When Y2ScRh3 in P4/mmm is calculated with DFT (r2SCAN), the modulus of rigidity (G) is 40.2 GPa, the modulus of elasticity in tension is 109 GPa, the Poisson's ratio is 0.36, the volumetric mass density is 7.83 g/cc, the bulk modulus (K) is 126 GPa and the AU is 0.09.
We ran r2SCAN with spin–orbit coupling on ZnTe in F-43m, no. 216 and found that its equilibrium electron-hole pair density of the undoped crystal at 900 K is 8.6e+14 per cm³.
When Sc2NbAlB8 in P6/mmm is calculated with DFT (r2SCAN) (remark: metallic, and in good metals electrons carry most of the heat), the ratio of bulk to shear moduli (K/G) is 1.36, the longitudinal sound velocity vL is 9.94 km/s, the shear wave velocity is 6.06 km/s, the average acoustic velocity is 6.69 km/s, the ΘD is 946 K and the κph,min is 2.8 W/m-K.
We ran DD-RSH-CAM on Al on Si's site in HfSiO4 in I41/amd (remark: further charges may be stable) and found that its zero-phonon line for electron capture in charge state 0 is 6.93 eV, its lattice relaxation energy for electron capture by the 0 charge state is 1.59 eV, its mean phonon energy ħω for electron capture at q = 0 is 59 meV, its Huang–Rhys factor S (lower bound, electron capture, q = 0) is 26.7, its classical ΔEb for nonradiative electron capture at charge 0 is 4.50 eV and its emission peak energy for radiative electron capture in charge state 0 is 5.35 eV.
We ran DFT (r2SCAN) on Sc2V4Si3C3 in C2/c and found that its reflectance at 450 nm is 45 %, its reflectance at 550 nm is 46 %, its reflectance at 633 nm is 51 % and its reflectance at 650 nm is 51 %.
When Sc4CP2 in I4/mmm, no. 139 is calculated with DFT-PBEsol, the near-Fermi-level density of states (DOS, window half-width ≈ 0.2 eV) is 0.824 states/eV per atom, the Voigt–Reuss–Hill shear modulus is 58.61 GPa, the aggregate Young's modulus Y (VRH) is 148.6 GPa, the elastic stiffness constant C11 is 229.2 GPa, the elastic stiffness constant C12 is 15.49 GPa and the elastic stiffness constant C13 is 58.41 GPa.
When HgCdS2 in R-3m, no. 166 is calculated with hybrid DFT (HSE06), the calculated energy band gap is 1.6 eV.
We ran DFT (r2SCAN) on Ni27Bi15S16 in Pm, no. 6 and found that its largest atomic magnetic moment is 1.08 μB, its magnetic polarization J is 0.00 T, its Fermi-level spin polarization magnitude is 0.00 % and its energy of the lowest non-ferromagnetic order relative to the ferromagnetic state is -6 meV per magnetic atom.
We ran hybrid DFT (HSE06) on the (110) surface of Ta5W4Cu in P4/mmm (4.5 Å film) and found that its electron work function is 4.7 eV.
We ran r2SCAN+rVV10 shifted to the HSE06 gap on C15H14N2OSe in P-1, no. 2 and found that its calculated absorption onset relative to the band gap is 0.08 eV, its optical absorption edge at 10 μm⁻¹ (direct transitions only) is 2.66 eV, its α_direct at λ = 589 nm is 0.00 per μm and its ideal solar conversion efficiency of a 0.5 micron thick PV cell without phonon-assisted absorption is 9.2 %.
We ran DFT (r2SCAN) on cubic double perovskite Ba2ScTaO6 (T = 600 K) and found that its phononic part of the thermal conductivity is 3.7 W/m-K, its lattice contribution to thermal conductivity in the isotopically pure limit is 3.7 W/m-K, its κph with boundary scattering for 100 nm grains is 3.1 W/m-K, its lattice thermal diffusivity is 1.3 mm²/s, its CV per unit volume is 2.80 MJ/(m³ K) and its heat-capacity-weighted relative anharmonic linewidth (% of phonon frequency) is 4.2.
We ran r2SCAN+rVV10 with HSE06 band edges on Ca3AsN(100) [Pnma] with a Pd3Sn(110) [Pm-3m] overlayer (remark: this method failed a lab check: a barrier's change between two metals on one substrate) and found that its barrier height ΦBn is 1.26 eV and its barrier height ΦBp is 0.368 eV.
We ran r2SCAN+SOC on AuAg4 in I4/m and found that its near-Fermi-level density of states (DOS, window half-width ≈ 0.2 eV) is 0.253 states/eV per atom.
We ran DFT (r2SCAN) on MnFeGa in Pnma, no. 62 (remark: metallic, and in good metals electrons carry most of the heat) and found that its κe at 300 K (Wiedemann–Franz, PBEsol) is 31 W/m-K, its ratio of bulk to shear moduli (K/G) is 1.79, its longitudinal sound velocity vL is 5.38 km/s, its shear wave velocity is 3.04 km/s, its average acoustic velocity is 3.38 km/s, its ΘD is 426 K and its κph,min is 1.1 W/m-K.
We ran r2SCAN with HSE06 band edges on a nitrogen atom occupying an oxygen lattice site in Sn(SeO3)2 in P21/c, no. 14 (reduced coordinates (0.35, 0.65, 0.58), position 4e) and found that its trap depth Ec − Et (2+/+) is 3.66 eV, its trap level Et − Ev (+/0) is 1.55 eV, its trap depth Ec − Et (+/0) is 3.40 eV, its trap level Et − Ev (0/-) is 2.23 eV and its trap depth Ec − Et (0/-) is 2.72 eV.
We ran r2SCAN with HSE06 band edges on a carbon atom occupying an arsenic lattice site in CaZn2As2 in P-3m1, no. 164 (defect formation energy minimized over growth conditions) and found that its defect formation energy at the valence band maximum (q = 0) is 2.65 eV and its defect formation energy at the valence band maximum (q = -1) is 2.66 eV.
When Na3Y2MnSe6 in C2/m, no. 12 is calculated with DFT (r2SCAN), the Y 4d orbital occupancy per atom is 1.8, the Mn 3d orbital occupancy per atom is 5.2, the Mn 3d-band center vs. EF (occupied states) is -3.31 eV, the Se 4p orbital occupancy per atom is 4.9 and the Se 4p-band center vs. EF (occupied states) is -2.19 eV.
When Sr2Rh2Al3 in C2/m, no. 12 is calculated with DFT (r2SCAN), the Fermi-level DOS projected onto Sr 4d orbitals (per eV per Sr atom) is 0.37, the Fermi-level DOS projected onto Rh 4d orbitals (per eV per Rh atom) is 0.31 and the Fermi-level DOS projected onto Al 3p orbitals (per eV per Al atom) is 0.38.
When Sc3Co2Cu in P4/mmm is calculated with DFT (r2SCAN), the plasma frequency ωp is 4.58 eV, the Fermi velocity vF (rms) is 4.83 ×10⁵ m/s, the ρλ is 12.6 ×10⁻¹⁶ Ω m², the minimum plasma energy ħω_p is 4.46 eV, the maximum plasma frequency is 4.65 eV and the ρ × λ (best axis) is 11.9 ×10⁻¹⁶ Ω m².
When Ba2TiOF6 in Cc, no. 9 is calculated with DFT (r2SCAN), the effective longitudinal optical phonon frequency is 48 meV.
When amorphous SiO2 with a NbPt overlayer is calculated with r2SCAN with HSE06 band edges (remark: a learned potential made the glass; doubtful), the barrier height ΦBp is 4.973 eV.
When TaRhRu in P63/mmc, no. 194 is calculated with hybrid DFT (HSE06), the K0 is 281 GPa.
When V12Sn3Si in Pmmm is calculated with DFT (r2SCAN), the electric field gradient (EFG) Vzz at silicon nuclei is -1.79 ×10²¹ V/m² and the Si-site field-gradient asymmetry parameter is 0.32.
When K2IrTa3O12 in R-3m is calculated with DFT (r2SCAN), the plasma frequency ωp is 0.83 eV, the Fermi velocity vF (rms) is 1.22 ×10⁵ m/s, the ρλ is 90.2 ×10⁻¹⁶ Ω m², the minimum plasma energy ħω_p is 0.64 eV, the maximum plasma frequency is 1.11 eV and the ρ × λ (best axis) is 51.2 ×10⁻¹⁶ Ω m².
When YCu4In6 in I-42m is calculated with DFT (r2SCAN), the elastic constant C11 is 140 GPa, the elastic constant C12 is 41.6 GPa, the elastic constant C13 is 48.2 GPa, the elastic constant C33 is 154 GPa, the elastic constant C44 is 25.6 GPa and the elastic constant C66 is 30.9 GPa.
When the complex formed by a lithium atom occupying a gallium lattice site and an indium atom occupying a gallium lattice site in β-Ga2O3 is calculated with DFT (r2SCAN) (remark: the host may rearrange around In_Ga–Li_Ga(+1)), the trap level Et − Ev (+/0) is 0.20 eV.
We ran r2SCAN shifted to the HSE06 gap on Gd2GaSbO7 in Imma and found that its refractive index along the a axis at 589 nm is 2.05, its refractive index n along [010] at λ = 589 nm is 2.02 and its nc(589 nm) is 2.03.
We ran DFT (r2SCAN) on In4Sb2S9 in P-3c1, no. 165 (T = 300 K) and found that its cubic force at classical thermal amplitudes (% of harmonic) is 20, its percent of heat-carrying phonon scattering due to four-phonon processes is 12 and its off-diagonal contribution to lattice thermal conductivity in percent is 47.
When Rb2Cu2PuTe4 in C2/m is calculated with r2SCAN+rVV10, the net magnetization is 0.5 μB per atom.
We ran r2SCAN+rVV10 with HSE06 band edges on a cadmium vacancy defect in Cd3ZnTe4 in I-42m, no. 121 (at (0, 0, 0) on Wyckoff site 2a, growth optimized to form this defect) and found that its energy of defect formation with the Fermi level at the gap centre is 0.96 eV.
We ran DFT (r2SCAN) on Ti2Ta2O9 in Cmcm, no. 63 and found that its volumetric mass density is 5.97 g/cc and its cohesive energy (E_coh) is 7.07 eV atom⁻¹.
When C10H10CdCl4N2 in C2/c, no. 15 is calculated with hybrid DFT (HSE06), the calculated smallest direct band-gap energy Eg,dir is 2.97 eV and the calculated band-gap energy (incl. SOC) is 2.93 eV.